{"formula": "Ta4MoSe10", "sg": "R3m, No. 160", "xc": "r2SCAN+rVV10", "spin polarisation of the current [%]": 0.0}
{"formula": "Na4MnPu3S8", "sg": "R-3m, No. 166", "xc": "r²SCAN", "spin polarisation of the current [%]": 100}
{"formula": "LaSe2F", "sg": "Imma, No. 74", "xc": "r²SCAN", "spin polarisation of the current [%]": 0.0}
{"formula": "Ag3SnCl8", "sg": "C222", "xc": "r2SCAN+rVV10", "spin polarisation of the current [%]": 9}